Simulation summary

At the HSEsol level, Bi16ZnAu12La11 in P1 shows a conventional cell volume (40 atoms) of 1073 Å³.